Computed values

Q: What does DFT-PBE give for bismuth(III) iodide (BiI3) (Pm-3m, No. 221)?
A: The unit cell volume (Z = 1) is 137.7 Å³ and the volume per atom is 34.43 Å³.

Task: estimate the DFT-PBEsol result for KB2NbO6 (R-3, No. 148).
Answer: unit cell volume (hexagonal axes, 30 atoms) 376.9 Å³

Q: What does DFT-r2SCAN give for Ca2AgBiS4 (Fmm2, No. 42)?
A: The unit cell volume (Z = 4) is 737.0 Å³.

Q: What does DFT-PBEsol give for Cd3Mg4S4Se3 (R3m)?
A: The unit cell volume (hexagonal axes) is 1048 Å³ and the number of formula units Z is 3.